compound & space group & functional & Ti quadrupolar coupling constant C_Q (absolute value) [MHz] & maximum titanium nuclear quadrupole resonance (NQR) frequency [MHz] \\
\hline
EuTiO3 & I4/mcm & DFT (r2SCAN) & 0.872 & 0.187 \\